Calculated properties

We ran r2SCAN on a (20-1)-oriented Sc2Mn3Al surface (C2) and found that its WF is 3.0 eV.

We ran r2SCAN on SrLa2Pd9 (R-3m) and found that its mean Bader charge on strontium atoms is 1.41 e, its mean Bader charge on lanthanum atoms is 1.50 e and its mean Bader charge on palladium atoms is -0.49 e.

We ran HSE06+D3 on CsAg2As (I41/amd) and found that its calculated minimum direct band gap is 1.33 eV and its D_calc is 5.26 g cm⁻³.

We ran r2SCAN on MgIn (I41/amd) and found that its zz component of the Mg electric-field-gradient tensor in its principal axis system is -0.11 ×10²¹ V/m², its Mg-site field-gradient asymmetry parameter is 0.00, its magnitude of the Mg quadrupole coupling constant is 0.534 MHz, its position of the highest-frequency peak in the magnesium NQR spectrum is 0.160 MHz, its zz component of the In electric-field-gradient tensor in its principal axis system is 5.53 ×10²¹ V/m² and its In-site field-gradient asymmetry parameter is 0.00.

We ran r2SCAN on the 237Np nuclear gamma resonance (NGR) spectrum of NpRh2Ge2 (I4/mmm) and found that its Np Mössbauer shift δ (w.r.t. NpAl2) is 20 mm/s.

We ran r²SCAN+U on Cu2Co3Mn3O16 (Cm) and found that its net magnetization is 0.2 μB/atom.

When LiFePO4 (Cmcm) is calculated with r²SCAN+U, the energy above the convex hull is 12 meV atom⁻¹ and the D_calc is 3.70 g cm⁻³. In experiments on LiFePO4 (Pnma), the density is 3.5 g/cm³.

When Ra5Sb2O2 (P4/mmm) is calculated with r²SCAN+rVV10, the calculated VBM–CBM gap is 0.7 eV.